Calculated properties

crystal & space group & method & electronic density of states at the Fermi level N(E$_F$) [per eV per atom] \\
\hline
Tl$_3$Cr$_2$PaSe$_6$ & C2/m & r2SCAN+rVV10 & 0.48 \\
Zr$_2$N & P$\bar{3}$m1 & r2SCAN & 0.63 \\